Simulation summary

LiGd(CO₃)₂ (space group C2/c, no. 15) by r²SCAN shifted to the HSE06 gap => n∞ 1.68, high-frequency dielectric constant ε∞ 2.81, index of refraction at 589 nm 1.69, double refraction at long wavelengths 0.138, 589 nm birefringence 0.143, νd 77
CoSO4·H2O (space group C2/c) by r²SCAN+U shifted to the HSE06 gap => n∞ 1.65, high-frequency dielectric constant ε∞ 2.72, index of refraction at 589 nm 1.66, double refraction at long wavelengths 0.063, 589 nm birefringence 0.066, νd 63; vs observed: refractive index = 1.639
K2Ce2MgSe6 (space group C2/m) by r²SCAN+rVV10 shifted to the HSE06 gap => n∞ 2.42, high-frequency dielectric constant ε∞ 5.87, index of refraction at 589 nm 2.97, double refraction at long wavelengths 0.318, 589 nm birefringence 0.756, photon energy at which the direct absorption coefficient reaches 1 μm⁻¹ 2.18 eV
Cs₂KCa₂Br₇ (space group I4/mmm, no. 139) by r²SCAN+rVV10 shifted to the HSE06 gap => n∞ 1.69, high-frequency dielectric constant ε∞ 2.86, index of refraction at 589 nm 1.72, double refraction at long wavelengths 0.006, 589 nm birefringence 0.006, νd 35
BaAg2SiTeS3 (space group Cm) by r²SCAN+rVV10 shifted to the HSE06 gap => n∞ 2.50, high-frequency dielectric constant ε∞ 6.27, index of refraction at 589 nm 2.69, double refraction at long wavelengths 0.189, 589 nm birefringence 0.240, photon energy at which the direct absorption coefficient reaches 1 μm⁻¹ 2.82 eV
CrPa(PO₄)₂ (space group C2/m, no. 12) by r²SCAN+U shifted to the HSE06 gap => n∞ 1.77, high-frequency dielectric constant ε∞ 3.13, index of refraction at 589 nm 1.79, double refraction at long wavelengths 0.078, 589 nm birefringence 0.082, νd 46
GdHoAg₂O₄ (space group P3̄m1, no. 164) by r²SCAN shifted to the HSE06 gap => n∞ 2.09, high-frequency dielectric constant ε∞ 4.39, index of refraction at 589 nm 2.17, double refraction at long wavelengths 0.072, 589 nm birefringence 0.094, νd 20
Rb3Sb2Br9 (space group P21/c) by r²SCAN+rVV10 shifted to the HSE06 gap => n∞ 2.11, high-frequency dielectric constant ε∞ 4.46, index of refraction at 589 nm 2.29, double refraction at long wavelengths 0.032, 589 nm birefringence 0.050, νd 6.4